Q: What does BEEF-vdW give for LaPd3RhHg (space group R3m)?
A: The volume of the conventional unit cell (hexagonal axes, 18 atoms) is 349.3 Å³.

Q: What does DFT (r2SCAN) give for Ba2CaHf3O9 (space group P-3m1)?
A: The volume of the conventional unit cell (15 atoms) is 213.8 Å³.

Q: What does r2SCAN+rVV10 give for C22H14N2 (space group P-1)?
A: The volume of the conventional unit cell is 397.9 Å³, the number of formula units Z is 1 and the volume per atom is 10.47 Å³.

Q: What does DFT (r2SCAN) give for Ge2Si (space group Fm-3m)?
A: The volume of the conventional unit cell (12 atoms) is 231.3 Å³.

Task: estimate the vdW-DF-C09 result for Hg2Zn4SeTe5 (space group P3m1).
Answer: volume of the conventional unit cell (Z = 1) 359.3 Å³

Task: estimate the DFT-PBEsol result for orthorhombic PdSi.
Answer: volume of the conventional unit cell (8 atoms) 116.7 Å³ and volume per atom 14.59 Å³

Task: estimate the PET-MAD-S 1.6 (machine-learned potential) result for Mg3ZnO4 (space group Pm-3m).
Answer: volume of the conventional unit cell 75.09 Å³, number of formula units Z 1 and volume per atom 9.386 Å³

Task: estimate the optB88-vdW result for SnTiO2Se (space group Pmm2) (remark: doubtful: it relaxed to a cell whose proportions differ from the given one's by over 8%).
Answer: volume of the conventional unit cell (5 atoms) 92.11 Å³

Q: What does DFT (r2SCAN) give for Ti3V3Al2C4 (space group P3m1)?
A: The volume of the conventional unit cell (Z = 1) is 140.8 Å³.

Q: What does DFT (r2SCAN) give for Cu2TeS (space group Cmc21)?
A: The volume of the conventional unit cell is 331.0 Å³ and the number of formula units Z is 4.

Q: What does r2SCAN+rVV10 give for InNbRuS5 (space group P1)?
A: The volume of the conventional unit cell (Z = 6) is 1007 Å³ and the volume per atom is 20.97 Å³.

Q: What does DFT-PBEsol give for Ga6P3AsSb2 (space group Pm)?
A: The volume of the conventional unit cell (Z = 1) is 278.0 Å³.

Task: estimate the hybrid DFT (HSE06) result for InTlF6 (space group P-3).
Answer: volume of the conventional unit cell 398.1 Å³ and number of atoms in the cell 24

Q: What does DFT (r2SCAN) give for Be3ZnSe4 (space group P-43m)?
A: The volume of the conventional unit cell is 148.5 Å³ and the number of atoms in the cell is 8.

Task: estimate the PET-OMat-S (machine-learned potential) result for IrNi7 (space group Fm-3m).
Answer: volume of the conventional unit cell (32 atoms) 363.7 Å³

Q: What does DFT (r2SCAN) give for Rb3NaMo2O8 (space group P-3m1)?
A: The volume of the conventional unit cell is 256.6 Å³ and the number of atoms in the cell is 14.

Q: What does TPSS give for Zn2GeO4 (space group Cmmm)?
A: The volume of the conventional unit cell is 149.8 Å³ and the number of atoms in the cell is 14.

Task: estimate the DFT-PBEsol result for ZrPtZnIn (space group F-43m).
Answer: volume of the conventional unit cell (16 atoms) 280.6 Å³

Q: What does DFT (LDA) give for Fe2TiO4 (space group Fd-3m)?
A: The volume of the conventional unit cell is 573.3 Å³ and the number of atoms in the cell is 56.

Task: estimate the DFT-PBE result for TaVSe5 (space group I4mm).
Answer: volume of the conventional unit cell 533.9 Å³ and number of atoms in the cell 14

Task: estimate the hybrid DFT (HSE06) result for BaAuIn5 (space group P4/mmm).
Answer: volume of the conventional unit cell (7 atoms) 192.9 Å³ and volume per atom 27.56 Å³

Q: What does MACE-MPA-0 (machine-learned potential) give for Zr3Co2Au (space group P4/mmm)?
A: The volume of the conventional unit cell is 105.5 Å³ and the number of atoms in the cell is 6.

Q: What does SevenNet-l3i5 (machine-learned potential) give for Hf2CoNiSi4 (space group Pm)?
A: The volume of the conventional unit cell (8 atoms) is 114.2 Å³.

Q: What does DFT (r2SCAN) give for Sr2SiS4 (space group P21/m)?
A: The volume of the conventional unit cell (14 atoms) is 344.8 Å³.